First-principles data

compound	space group	theory	total magnetic moment per formula unit [μB]
VMnBr6	R-3, No. 148	r2SCAN+U	6.0